## hexagonal C2GeSnV4 in P-6m2
DFT (r2SCAN) results
states at the Fermi level per eV per atom of its element (V 3d): 0.99
states at the Fermi level per eV per atom of its element (Sn 5s): 0.064
states at the Fermi level per eV per atom of its element (Sn 5p): 0.17
states at the Fermi level per eV per atom of its element (Ge 4s): 0.031
states at the Fermi level per eV per atom of its element (Ge 4p): 0.23
states at the Fermi level per eV per atom of its element (C 2p): 0.085

## monoclinic CoTe8Ti4 in C2/m
r²SCAN+rVV10 results
states at the Fermi level per eV per atom of its element (Co 3d): 0.32
states at the Fermi level per eV per atom of its element (Ti 3d): 1.07
states at the Fermi level per eV per atom of its element (Te 5s): 0.009
states at the Fermi level per eV per atom of its element (Te 5p): 0.15

## orthorhombic HfPt3Sc2 in Immm
DFT (r2SCAN) results
states at the Fermi level per eV per atom of its element (Sc 3d): 0.62
states at the Fermi level per eV per atom of its element (Hf 5d): 0.50
states at the Fermi level per eV per atom of its element (Pt 5d): 0.10

## orthorhombic Mg11Pt8Y17 in Pmmm
DFT (r2SCAN) results
states at the Fermi level per eV per atom of its element (Y 4d): 1.00
states at the Fermi level per eV per atom of its element (Pt 5d): 0.13

## trigonal AgCaCl6Mn in P-31c
r²SCAN+U results
states at the Fermi level per eV per atom of its element (Ag 4d): 0.39
states at the Fermi level per eV per atom of its element (Ca 3d): 0.015
states at the Fermi level per eV per atom of its element (Mn 3d): 0.38
states at the Fermi level per eV per atom of its element (Cl 3p): 0.20

## tetragonal La2Sn2Sr in P4/mbm
DFT (r2SCAN) results
states at the Fermi level per eV per atom of its element (Sr 4d): 0.29
states at the Fermi level per eV per atom of its element (La 5d): 0.66
states at the Fermi level per eV per atom of its element (La 4f): 0.054
states at the Fermi level per eV per atom of its element (Sn 5s): 0.009
states at the Fermi level per eV per atom of its element (Sn 5p): 0.14

## trigonal Ce2CmO6 in P-3m1
DFT (r2SCAN) results
states at the Fermi level per eV per atom of its element (Ce 5d): 0.010
states at the Fermi level per eV per atom of its element (Ce 4f): 0.036
states at the Fermi level per eV per atom of its element (Cm 6d): 0.024
states at the Fermi level per eV per atom of its element (Cm 5f): 0.70
states at the Fermi level per eV per atom of its element (O 2p): 0.14

## rhombohedral AlYZn17 in R3m
DFT (r2SCAN) results
states at the Fermi level per eV per atom of its element (Y 4d): 0.55
states at the Fermi level per eV per atom of its element (Zn 3d): 0.006
states at the Fermi level per eV per atom of its element (Al 3p): 0.38